DFT results

monoclinic BaGaSbO5 [C2/c, #15] was studied in r2SCAN meta-GGA, where its highest polar longitudinal frequency equals 815 cm-1.
Within HSE06+SOC, red mercury(II) iodide is found to have a undoped Seebeck coefficient (900 K) of -672 μV/K.